{"formula": "La7Co2In3", "sg": "Cmmm", "xc": "r2SCAN meta-GGA", "net moment [μB/atom]": 0.00}